Calculated properties

| Formula | Symmetry | System | Method | Result | measured |
|---|---|---|---|---|---|
| MgGaTe3 | P2_1/m | - | r2SCAN+rVV10 | energy above hull 106 meV/atom; cohesive energy 2.98 eV/atom; states at Fermi level 0.16 per eV per atom; unenhanced Sommerfeld coefficient 1.90 mJ/(mol K²); density 5.01 g/cm³; formation energy with spin-orbit coupling -0.503 eV/atom | - |
| ordered Zr0.5Ti0.5Fe(110) surface | P4/mmm | 6.4 Å thick film | PBEsol+DMFT | electronic heat capacity coefficient γ 13.246 mJ/(mol K²) | - |
| Ba5AgAu | P21/m | - | DFT (r2SCAN) | energy above hull 32 meV/atom; cohesive energy 2.65 eV/atom; states at Fermi level 0.89 per eV per atom; unenhanced Sommerfeld coefficient 14.70 mJ/(mol K²); density 4.86 g/cm³; formation energy with spin-orbit coupling -0.294 eV/atom | - |
| Ag4Au4Bi | I4/mmm | - | DFT (r2SCAN) | energy above hull 78 meV/atom; cohesive energy 3.04 eV/atom; states at Fermi level 0.31 per eV per atom; unenhanced Sommerfeld coefficient 6.48 mJ/(mol K²); density 14.06 g/cm³; formation energy with spin-orbit coupling 0.028 eV/atom | - |
| SrCaPd4In2 | P-6m2 | - | DFT (r2SCAN) | energy above hull 21 meV/atom; cohesive energy 3.84 eV/atom; states at Fermi level 0.40 per eV per atom; unenhanced Sommerfeld coefficient 7.52 mJ/(mol K²); density 7.36 g/cm³ | - |
| GeHf3O8 | P2/m | - | DFT (r2SCAN) | lowest optical phonon at the zone centre (negative if imaginary) 89.26 cm⁻¹; heat capacity at constant pressure at 300 K 226.0 J/(mol K); entropy at 298.15 K 230.8 J/(mol K) | - |
| Co3NiCu2 | P-6m2 | - | PBEsol+DMFT | electronic heat capacity coefficient γ 58.008 mJ/(mol K²) | - |
| K2NiF4-type Ba2RuO4 | I4/mmm | - | PBEsol+DMFT at 600 K | magnetic ions' share of the states at the poorer edge of the gap by DMFT, taken as 0 if there is no gap or a wide band sets it 0.00 %; electronic heat capacity coefficient by DMFT 25.2 mJ/(mol K²) | - |
| CdSnBiSb | I2_12_12_1 | - | DFT (r2SCAN) | lowest optical phonon at the zone centre (negative if imaginary) 24.87 cm⁻¹; mean linear thermal expansion coefficient at 300 K 4.359 10⁻⁶/K; mean Grüneisen parameter at 300 K 0.464; heat capacity at constant pressure at 300 K 97.48 J/(mol K); entropy at 298.15 K 191.80 J/(mol K) | - |
| Fe6GaGe | P-6m2 | -3% biaxial strain in the (0001) plane | PBEsol+DMFT | electronic heat capacity coefficient γ 179.28 mJ/(mol K²) | - |
| Y2MgIr4Sn3 | P-4m2 | - | DFT (r2SCAN) | energy above hull 120 meV/atom; cohesive energy 5.41 eV/atom; states at Fermi level 0.50 per eV per atom; unenhanced Sommerfeld coefficient 11.9 mJ/(mol K²); density 10.74 g/cm³; formation energy with spin-orbit coupling -0.567 eV/atom | - |
| Rb2CdGaSb2 | Ibam | - | r2SCAN+rVV10 | energy above hull 26 meV/atom; cohesive energy 2.39 eV/atom; states at Fermi level 0.11 per eV per atom; unenhanced Sommerfeld coefficient 1.50 mJ/(mol K²); density 4.93 g/cm³; formation energy with spin-orbit coupling -0.454 eV/atom | - |
| Ca2Pt3InAl4 | P-4m2 | - | DFT (r2SCAN) | energy above hull 91 meV/atom; cohesive energy 4.69 eV/atom; states at Fermi level 0.45 per eV per atom; unenhanced Sommerfeld coefficient 10.6 mJ/(mol K²); density 7.54 g/cm³; formation energy with spin-orbit coupling -0.882 eV/atom | - |
| TiFeNiRh | Pmmm | - | DFT (r2SCAN) | energy above hull 60 meV/atom; cohesive energy 5.31 eV/atom; states at Fermi level 0.52 per eV per atom; unenhanced Sommerfeld coefficient 4.88 mJ/(mol K²); density 8.58 g/cm³ | - |
| ScPd4Al3 | R-3m | - | DFT (r2SCAN) | energy above hull 29 meV/atom; cohesive energy 4.82 eV/atom; states at Fermi level 0.39 per eV per atom; unenhanced Sommerfeld coefficient 7.44 mJ/(mol K²); density 7.58 g/cm³ | - |
| CoAs2O6 | P-31m | - | r2SCAN+U | isochoric heat capacity (50 K) 13.5 J/(mol K); isochoric heat capacity (100 K) 47.7 J/(mol K); isochoric heat capacity (200 K) 110.7 J/(mol K); isochoric heat capacity (298 K) 153.0 J/(mol K); isochoric heat capacity (600 K) 201.6 J/(mol K); isochoric heat capacity (1000 K) 215.1 J/(mol K) | - |
| SrCa3Al3Si5 | P3m1 | - | r2SCAN, harmonic, at constant volume | harmonic heat capacity at 298 K by r2SCAN 269 J/(mol K) | - |
| Mg4TiIn5 | P4/mmm | - | DFT (r2SCAN) | energy above hull 39 meV/atom; cohesive energy 2.49 eV/atom; states at Fermi level 0.45 per eV per atom; unenhanced Sommerfeld coefficient 10.7 mJ/(mol K²); density 5.46 g/cm³ | - |
| CuGaTeS | Cc | - | DFT (r2SCAN) | isochoric heat capacity (50 K) 32.4 J/(mol K); isochoric heat capacity (100 K) 62.8 J/(mol K); isochoric heat capacity (200 K) 86.4 J/(mol K); isochoric heat capacity (298 K) 93.2 J/(mol K); isochoric heat capacity (600 K) 98.0 J/(mol K); isochoric heat capacity (1000 K) 99.2 J/(mol K) | - |
| CsRb2Bi | Fm-3m | - | r2SCAN+rVV10 | vibrational entropy (50 K) 76.4 J/(mol K); vibrational entropy (100 K) 138.0 J/(mol K); vibrational entropy (200 K) 204.8 J/(mol K); vibrational entropy (298 K) 244.4 J/(mol K); vibrational entropy (600 K) 313.6 J/(mol K); vibrational entropy (1000 K) 364.8 J/(mol K) | - |
| InAlBSb3 | Pmn2_1 | - | PET-OMAD-S (machine-learned potential) | lowest optical phonon at the zone centre (negative if imaginary) 36.49 cm⁻¹; mean linear thermal expansion coefficient at 300 K 4.454 10⁻⁶/K; mean Grüneisen parameter at 300 K 0.528; heat capacity at constant pressure at 300 K 134.70 J/(mol K); entropy at 298.15 K 206.70 J/(mol K) | - |
| α-tungsten (W) | - | - | DFT (r2SCAN) | specific heat at 300 K 0.131 J/(g K); electrons part of heat capacity 0.3 J/(mol K) | - |
| SrNbF7 | P2_1/m | - | DFT (r2SCAN) | vibrational entropy (50 K) 20.7 J/(mol K); vibrational entropy (100 K) 66.6 J/(mol K); vibrational entropy (200 K) 152.1 J/(mol K); vibrational entropy (298 K) 220.5 J/(mol K); vibrational entropy (600 K) 360.9 J/(mol K); vibrational entropy (1000 K) 471.6 J/(mol K) | - |
| Y5MgRu4 | P4/mmm | - | DFT (r2SCAN) | energy above hull 13 meV/atom; cohesive energy 5.05 eV/atom; states at Fermi level 0.57 per eV per atom; unenhanced Sommerfeld coefficient 13.5 mJ/(mol K²); density 6.79 g/cm³ | - |
| MgRuAl | Pmmm | - | PBEsol+DMFT | electronic heat capacity coefficient γ 8.814 mJ/(mol K²) | - |
| wurtzite beryllia (BeO) | P6_3mc | - | DFT (r2SCAN) | mean linear thermal expansion coefficient at 300 K 4.479 10⁻⁶/K; mean Grüneisen parameter at 300 K 0.959; heat capacity at constant pressure at 300 K 25.78 J/(mol K); entropy at 298.15 K 13.768 J/(mol K) | linear thermal expansion coefficient = 8.9 10⁻⁶/K (ceramic, 298 to 1273 K, nominally 99.5% pure), Grüneisen parameter = 1.27, heat capacity = 26.18 J/(mol K) (ceramic), standard entropy = 3.37 cal/(mol K) (hexagonal) |
| Mn3Rh | - | (111) film, about 8 Å thick, with Ir for the outermost Mn | PBEsol+DMFT | electronic heat capacity coefficient γ 21.340 mJ/(mol K²) | - |
| Ba2NiAg3Si2 | P3m1 | - | PBEsol+DMFT | electronic heat capacity coefficient γ 9.288 mJ/(mol K²) | - |
| IrIn4S | Imma | - | DFT (r2SCAN) | energy above hull 99 meV/atom; cohesive energy 3.59 eV/atom; states at Fermi level 0.29 per eV per atom; unenhanced Sommerfeld coefficient 4.14 mJ/(mol K²); density 8.17 g/cm³; formation energy with spin-orbit coupling -0.312 eV/atom | - |
| ZrTaAl2 | Pnma | - | DFT (r2SCAN) | energy above hull 113 meV/atom; cohesive energy 5.57 eV/atom; states at Fermi level 0.41 per eV per atom; unenhanced Sommerfeld coefficient 3.84 mJ/(mol K²); density 7.41 g/cm³; formation energy with spin-orbit coupling -0.365 eV/atom | - |
| Ti2ZnSn | I4/mmm | - | PBEsol+DMFT | electronic heat capacity coefficient γ 11.104 mJ/(mol K²) | - |
| ordered Mg0.5Zn0.5O | P3m1 | - | DFT (r2SCAN) | vibrational entropy (50 K) 2.0 J/(mol K); vibrational entropy (100 K) 8.8 J/(mol K); vibrational entropy (200 K) 24.4 J/(mol K); vibrational entropy (298 K) 38.4 J/(mol K); vibrational entropy (600 K) 68.8 J/(mol K); vibrational entropy (1000 K) 93.2 J/(mol K) | - |